Computed values

* Ba1 N2 Zr1 (space group P4/nmm, tetragonal), Zr vacancy (V_Zr): r2SCAN with HSE06 band edges transition level above valence band (-3/-4) 1.66 eV, transition level below conduction band (-3/-4) 0.41 eV
* Al2VO5 (space group Cmcm): r2SCAN+U mean spins with what they induce (V) 1 μB
* F1 La6 N5 (space group C2/m, monoclinic): DFT-r2SCAN net magnetic moment 0.0 μB per atom
* Mg11In13 (space group Cmmm): DFT-r2SCAN electrons per atom (filled shells, In 5s) 1.4, band centre from the Fermi level (filled shells, In 5s) -5.38 eV, electrons per atom (filled shells, In 5p) 2.6, band centre from the Fermi level (filled shells, In 5p) -3.04 eV
* AuSO4 (space group Pbca): r2SCAN+rVV10 highest phonon frequency 1330 cm-1
* S3 Sc1 Sm1 (space group Pnma, orthorhombic): DFT-r2SCAN formation energy -2.3 eV per atom
* Co1 Ho6 Te2 (space group P-62m, hexagonal): r2SCAN+rVV10 net moment without 4f moments 2.06 μB per formula unit, magnetisation without 4f moments 0.11 T, spin polarisation at Fermi level percent without 4f moments -13
* Co2 Cu1 Ge1 Sn1 (space group Pmma, orthorhombic): DFT-r2SCAN field gradient Vzz (Ge) 18.6 ×10²¹ V/m², field gradient's asymmetry (Ge) 0.65, quadrupole coupling size (Ge) 88.1 MHz, highest NQR line (Ge) 14.2 MHz